Calculated properties

- V₂Mg₂BaO₈ (space group I4₁/acd), evaluated at temperature T = 600 K: DFT-r2SCAN phonon thermal conductivity (κph) 2.0 W m-1 K-1, phonon thermal conductivity of the isotopically pure crystal 2.0 W m-1 K-1, lattice thermal conductivity at a grain size of 100 nm 1.8 W m-1 K-1, lattice thermal diffusivity 0.65 mm²/s, volumetric specific heat at constant volume 3.01 MJ/(m³ K), heat-capacity-weighted anharmonic phonon linewidth as a percentage of frequency 4.0
- CoCa₂SbO₆ (space group P2₁/m): DFT-r2SCAN Néel temperature TN 141 K, mean-field ordering temperature 440 K, spin wave (SW) bandwidth WSW 66 meV, maximum magnon velocity 37 km/s, minimum spin-wave velocity 7.2 km/s
- Ag2HgZrS2Te2 (space group C2): DFT-r2SCAN (remark: doubtful) me* 0.43 m0
- CdAu₂SiSe₂Te₂ (space group Fmm2): DFT-HSE06 formation energy -0.2 eV/atom
- Ga₅Ir₆Sc (space group Cmmm): DFT-r2SCAN position of the reflectivity dip 510 nm, reflectance at the dip 42 %
- Bi₄Pd₄Ba₃ (space group Immm): r2SCAN+rVV10 CIELAB lightness 69, CIELAB red-green coordinate a* 6, b* value 4, C* value in CIELAB color space 7
- CuRu₂Zr₃ (space group P4/mmm): DFT-r2SCAN spectral width of the hyperbolic regime 0.00 eV, mean interband ε″ (800–2500 nm) 35
- ZnRb₆Te₄ (space group P6₃mc): r2SCAN+rVV10 formation energy -1.1 eV/atom
- Ag₂RbSbCl₆ (space group R3): r2SCAN+rVV10 shifted to the HSE06 gap n(0) 1.95, high-frequency dielectric constant 3.79, index of refraction n for 589 nm light 2.01, double refraction at long wavelengths 0.037, Δn at 589 nm 0.047, V-number 19
- Ba₃As₂P (space group P-62m): DFT-r2SCAN ordinary refractive index 2.549, n (E ∥ c) 2.990
- amorphous HfAl2O5, interstitial C, mean over sites: DFT-HSE06 (remark: this method failed its lab check; a learned potential made the glass) (-4/-3) charge transition level above the VBM 3.70 eV, (-4/-3) charge transition level below the CBM 2.03 eV, (+2/+4) charge transition level above the VBM 2.47 eV, (+2/+4) charge transition level below the CBM 3.26 eV, (0/+2) charge transition level above the VBM 3.65 eV, (0/+2) charge transition level below the CBM 2.08 eV
- FeNi6Pd (space group P-6m2): DFT-r2SCAN D(EF) 1.26 per eV per atom
- magnesium orthotellurate (Mg₃TeO₆) (space group R3): DFT-r2SCAN highest polar LO phonon frequency 771 cm⁻¹
- TiCrCuS₄ (space group P2): DFT-r2SCAN me* 2.10 m0
- PdNa₂H₂ (space group I4/mmm): DFT-r2SCAN intraband plasma frequency 1.69 eV, RMS Fermi velocity 4.69 ×10⁵ m/s, ρ0 × λ 85.1 ×10⁻¹⁶ Ω m², lowest free-carrier plasma energy 0.55 eV, plasma frequency along the direction where it is highest 2.04 eV, ρλ product along the best axis 59.4 ×10⁻¹⁶ Ω m²
- Mg₄YKSe₆ (space group P-3m1): DFT-r2SCAN magnetic moment per atom 0.0 Bohr magnetons per atom